Within HSE06+D3, BiSe2 in P-1 (remark: doubtful) is found to have a calculated band gap of 1.13 eV.

Within DFT (r2SCAN), ordered YSe0.2S0.8 in C2/m, no. 12 is found to have a shear modulus of 46.4 GPa, a Young's modulus of 120 GPa, a Poisson ratio of 0.29, a density of 5.00 g/cm³, a hydrostatic bulk modulus of 95.3 GPa and a universal anisotropy index of 2.6.

Within DFT (PBEsol), intermetallic MgPd2In in Fm-3m, no. 225 is found to have a lowest optical phonon at the zone centre (negative if imaginary) of 109.0 cm⁻¹.

LaY2Ru in Cmcm was studied in DFT (r2SCAN), where its energy of formation equals -0.25 eV per atom.

Within DFT (r2SCAN), CeYbS3 in Cmcm is found to have a nearest neighbours (Yb–S) of 2.64 Å and a nearest neighbours (Ce–S) of 2.76 Å.

Within r²SCAN+rVV10, the rock-salt CdO(100)/orthorhombic InI(111) interface, fit 2 is found to have a work of separation of 0.597 J/m², a shortest distance across of 2.33 Å and an interface dipole of -0.686 eV.

Within hybrid DFT (HSE06), KAgC2N2 in R-3m, no. 166 is found to have a calculated smallest direct gap of 4.786 eV.

Experimentally, unstrained ZnS (2H, P63mc) has a band gap of 3.91 eV (2 K, gap at Gamma). Within M06-SX, wurtzite ZnS in P63mc, no. 186 (+2.4% axial strain along [11-20] at fixed cross-section) is found to have a calculated band gap of 3.44 eV.

A15 Nb3Sn in Pm-3n, no. 223 (+1% axial strain in the [111] direction) was studied in hybrid DFT (HSE06), where its density of states within about 0.2 eV of the Fermi level equals 1.107 states/eV per atom, its energy relative to the unstrained cell equals -3.074 meV/atom and its uniaxial stress, positive in tension equals -0.887 GPa.

Within r²SCAN+U, SrCeO2I in Cmcm, no. 63 is found to have a magnetisation of 0.096 T.

Carbon at the nitrogen position (CN) (site 3 of 4) in ordered Sc0.875Al0.125N in P2/m, no. 10 (1 of 16 replaced) was studied in DFT (r2SCAN), where its lattice constant a equals 5.466 Å, its lattice constant b equals 3.153 Å, its lattice constant c equals 10.46 Å, its mean distance from the doped site to its 6 nearest neighbours equals 2.233 Å and its change in volume per atom equals 0.777 %.

lanthanum cobalt silicide (La3CoSi3) in C2/m, no. 12 was studied in DFT (r2SCAN), where its field gradient Vzz (Co) equals -5.05 ×10²¹ V/m², its field gradient's asymmetry (Co) equals 0.47, its quadrupole coupling size (Co) equals 51.3 MHz and its highest NQR line (Co) equals 10.7 MHz.

Within DFT (r2SCAN), intermetallic ScZnAl in P63/mmc, no. 194 is found to have an energy of formation of -0.47 eV per atom.

A (102) slab of potassium beryllium arsenide (KBe4As3) in P4/mmm, no. 123 was studied in DFT (r2SCAN), where its surface energy equals 0.42 J/m².

ordered Cu2Si0.5Ge0.5Se3 in Cm, no. 8 was studied in MACE-MPA-0 (machine-learned potential), where its shear modulus (Hill average) equals 20.87 GPa, its Young's modulus (Hill average) equals 55.57 GPa, its highest zone-centre vibration of the computed cell equals 371.8 cm⁻¹, its energy of mixing from Cu2SiSe3 and Cu2GeSe3 in the Cmc21 structure equals -0.936 meV/atom, its Poisson's ratio (Hill average) equals 0.331 and its longitudinal speed of sound in a polycrystal equals 3.968 km/s.

Experimentally, NbO2 (I41/a) has a bulk modulus of 235.8 GPa (tetragonal, 298 K, adiabatic, Hill average from single-crystal constants, ultrasonic pulse). Within SevenNet-l3i5 (machine-learned potential), α-NbO2 in I41/a, no. 88 is found to have a bulk modulus of 212 GPa.

LiNbO3-type FeScO3 was studied in Boltzmann equation in r²SCAN+U, where its share of the lattice thermal conductivity that is tunnelling between modes at 300 K by the Boltzmann equation in r2SCAN+U equals 4.08 % and its mean width of the phonons, as a share of their frequency, at 300 K by the Boltzmann equation in r2SCAN+U equals 1.77 %.

calcium molybdenum indium nitride (Ca2MoInN) in P4/mmm, no. 123 was studied in hybrid DFT (HSE06), where its elastic constant C13 equals 48.73 GPa, its elastic constant C33 equals 278.9 GPa, its elastic constant C44 equals 64.47 GPa, its largest spin moment on one atom equals 1.465 μB, its Poisson's ratio (Hill average) equals 0.194 and its longitudinal speed of sound in a polycrystal equals 5.167 km/s.

barium actinium neptunium oxide (Ba2AcNpO6) in P21/c, no. 14 was studied in r²SCAN shifted to the HSE06 gap, where its refractive index at 589 nm (at 56° from c) equals 1.97, its refractive index at 589 nm (along b) equals 1.99 and its refractive index at 589 nm (at 21° from a) equals 1.99.

Within r²SCAN shifted to the HSE06 gap, thallium scandium tin fluoride (TlScSnF6) in P3, no. 143 is found to have a refractive index at 589 nm (across c) of 1.75 and a refractive index at 589 nm (along c) of 1.69.

Within r²SCAN with spin–orbit coupling, electron carriers in silver copper indium telluride (AgCuIn2Te4) in I-42m, no. 121 (remark: The undoped crystal's own electrons and holes change the coefficient by 10 μV/K or more up to 10¹⁹ per cm³ at 600 K and up to 10¹⁹ at 900 K, and the second set's often at heavier doping and lower temperature too. Those values hang on the gap, and on giving electrons and holes the same relaxation time. r2SCAN usually makes a gap too narrow. HSE06 gives these bands a gap of 0.52 eV) is found to have a highest power factor over relaxation time (with a coefficient of at least 100 microvolt per K, 300 K) of 3.3 ×10¹⁰ W/(m K² s) and a highest power factor over relaxation time (with a coefficient of at least 100 microvolt per K, 600 K) of 12 ×10¹⁰ W/(m K² s).

ordered Rb2Zr0.5Ti0.5Sb2 in I222, no. 23 was studied in hybrid DFT (HSE06), where its energy of mixing from Rb2TiSb2 and Rb2ZrSb2 in the Ibam structure equals 3.207 meV/atom.

manganese gallium chromium sulfide (Mn2GaCr3S8) in R-3m, no. 166 was studied in DFT (r2SCAN), where its volume equals 18.6 Å³ per atom.

Within r²SCAN with HSE06 band edges, fluorine at the oxygen position (FO) in rubidium lanthanum tungsten oxide (RbLaW2O8) in C2/m, no. 12 (crystallographic site 4i, (x, y, z) = (0.08, 0, 0.91)) is found to have an emission width at 300 K (hole capture at charge 0) of 0.68 eV.

the hexagonal Co(0001)/trigonal MgI2(0001) interface was studied in r²SCAN+rVV10, where its shortest distance across equals 2.80 Å and its interface dipole equals 1.79 eV.

Within DFT (r2SCAN), calcium yttrium arsenide (Ca3YAs3) in P213, no. 198 is found to have a rms displacement along one axis at 0 K (Ca) of 0.052 Å, a rms displacement along one axis at 0 K (Y) of 0.042 Å and a rms displacement along one axis at 0 K (As) of 0.043 Å.

Within r²SCAN+rVV10, nickel iron aluminum sulfide (NiFeAl2S5) in C2/m, no. 12 is found to have a density of 3.27 g/cm³, an energy above competing phases of 49 meV/atom, a cohesive energy of 4.52 eV/atom and a states at Fermi level of 0.18 per eV per atom.

Within DFT (r2SCAN), Sr8Pt2In in C2/m is found to have a mean Bader charge (Sr) of 1.04 e, a mean Bader charge (Pt) of -2.86 e and a mean Bader charge (In) of -2.62 e.

In the lab, Al2SiO5 (P-1) shows a density of 3.675 g/cm³ (kyanite, 298 K, X-ray diffraction). kyanite (Al2SiO5) in P-1, no. 2 was studied in DFT (r2SCAN), where its energy above hull equals 0.0 meV/atom, its cohesive energy equals 6.46 eV/atom and its density equals 3.67 g/cm³.

Within PET-MAD-S 1.6 (machine-learned potential), B2NP in R3m, no. 160 is found to have a lowest optical phonon at the zone centre (negative if imaginary) of 198.1 cm⁻¹.

Ca6Si2ON in Fm-3m, no. 225 was studied in DFT (r2SCAN), where its absorption of a small sphere in water (400 to 700 nm) equals 7.6 μm²/μm³ and its absorption of a small sphere in water (700 to 1350 nm) equals 10 μm²/μm³.

The (100) surface of RbMnP2O7 in P21/c (ending in O over PO and 2 O) was studied in r²SCAN+U, where its outer atoms move out from slab middle (O) equals -0.08 Å.